Simulation summary

NaSmSe2 (No. 166)
functional: DFT-HSE06
electronic permittivity: 5.43
refractive index: 2.33
birefringence: 0.275
reflectance below the gap: 0.159
electronic polarisability: 14.9 Å³ per formula unit

Ca(AsF6)2 (No. 122)
functional: DFT-r2SCAN
electronic permittivity: 1.82
ionic permittivity: 1.95
refractive index: 1.35
birefringence: 0.019
reflectance below the gap: 0.022
electronic polarisability: 12.1 Å³ per formula unit

cobaltomenite (CoSeO3·2H2O)
functional: DFT-HSE06
electronic permittivity: 2.93
refractive index: 1.71
birefringence: 0.089
reflectance below the gap: 0.069
electronic polarisability: 10.0 Å³ per formula unit
lab value: refractive index = 1.728 (cobaltomenite, at 589 nm, single value for biaxial crystal)

FeIn2AlO6 (No. 146)
functional: DFT-HSE06
electronic permittivity: 4.29
refractive index: 2.07
birefringence: 0.075
reflectance below the gap: 0.122
electronic polarisability: 13.5 Å³ per formula unit

Rb3Cd2Cl7 (I4/mmm)
functional: DFT-HSE06
electronic permittivity: 2.77
refractive index: 1.66
birefringence: 0.014
reflectance below the gap: 0.062
electronic polarisability: 31.2 Å³ per formula unit

Rb3SiF7 (No. 127)
functional: DFT-r2SCAN
electronic permittivity: 2.01
ionic permittivity: 4.72
refractive index: 1.42
birefringence: 0.007
reflectance below the gap: 0.030
electronic polarisability: 10.8 Å³ per formula unit

BaLaAgS3 (Cmcm)
functional: r²SCAN and r²SCAN+rVV10
electronic permittivity: 5.76
ionic permittivity: 8.82
refractive index: 2.40
birefringence: 0.153
reflectance below the gap: 0.170
electronic polarisability: 22.7 Å³ per formula unit

Ba5B4TeO14 (No. 128)
functional: DFT-r2SCAN
electronic permittivity: 3.24
ionic permittivity: 9.88
refractive index: 1.80
birefringence: 0.036
reflectance below the gap: 0.082
electronic polarisability: 35.1 Å³ per formula unit